We ran r²SCAN + SOC on orthorhombic K2BaCaSb2 (#26) and found that its valence spin splitting is 84 meV, its valence spin splitting coefficient α is 0.95 eV Å, its conduction spin splitting is 0.00 meV and its conduction spin splitting coefficient α is 0.07 eV Å.